Simulation summary

Task: estimate the rVV10 result for rhombohedral Al3GaGe4Se4 (R-3m).
Answer: unit cell volume (hexagonal axes) 1828 Å³ and number of formula units Z 6

Q: What does GFN1-xTB (tight binding) give for α-Ga2O3 (R-3c)?
A: The unit cell volume (hexagonal axes) is 312.6 Å³ and the number of formula units Z is 6.